Simulation summary

- KTaO3/PbTiO3 heterostructure on a (001) Ba0.5Pb0.5Sn0.5Ti0.5O3 substrate: a dielectric-dependent hybrid with spin–orbit coupling VBO (KTaO3 relative to PbTiO3) -1.157 eV, theoretical energy gap of KTaO3 3.682 eV, theoretical energy gap of PbTiO3 2.307 eV
- InAlN (25% In)/GaN heterostructure on a (10−10) GaN substrate: HSE06 with spin–orbit coupling (remark: this method failed a lab check: barrier for holes) VBO (In0.25Al0.75N relative to GaN) -0.286 eV
- YAl0.5Sc0.5O3/SrGeO3 heterostructure on a (001) SrTiO3 substrate: a dielectric-dependent hybrid with spin–orbit coupling VBO (YAl0.5Sc0.5O3 relative to SrGeO3) -0.114 eV, theoretical energy gap of YAl0.5Sc0.5O3 6.756 eV, theoretical energy gap of SrGeO3 2.206 eV
- PbHfO3/BiScO3 on BaSnO3(001): a dielectric-dependent hybrid with spin–orbit coupling VBO (PbHfO3 relative to BiScO3) 0.185 eV, theoretical energy gap of PbHfO3 3.327 eV, theoretical energy gap of BiScO3 3.422 eV
- Ba0.5Pb0.5HfO3/LaScO3 on BaSnO3(001): a dielectric-dependent hybrid with spin–orbit coupling VBO (Ba0.5Pb0.5HfO3 relative to LaScO3) 0.438 eV, theoretical energy gap of Ba0.5Pb0.5HfO3 4.46 eV, theoretical energy gap of LaScO3 6.04 eV
- β-(Al0.625Ga0.375)2O3/β-(Al0.375Ga0.625)2O3 heterostructure on a (010) β-Ga2O3 substrate: a dielectric-dependent hybrid with spin–orbit coupling (remark: this method failed a lab check: barrier for holes) VBO (β-(Al0.625Ga0.375)2O3 relative to β-(Al0.375Ga0.625)2O3) -0.0687 eV
- β-(Al0.75Ga0.25)2O3/β-AlIn0.25Ga0.75O3 heterostructure on a (−201) β-AlGaO3 substrate: a dielectric-dependent hybrid with spin–orbit coupling (remark: this method failed a lab check: barrier for holes) VBO (β-(Al0.75Ga0.25)2O3 relative to β-AlIn0.25Ga0.75O3) -0.421 eV
- Ge/Al0.3125Ga0.6875As0.4375P0.5625 heterostructure on a (110) GaAs substrate: HSE06 with spin–orbit coupling VBO (Ge relative to Al0.3125Ga0.6875As0.4375P0.5625) 0.957 eV, theoretical energy gap of Ge 0.711 eV, theoretical energy gap of Al0.3125Ga0.6875As0.4375P0.5625 1.94 eV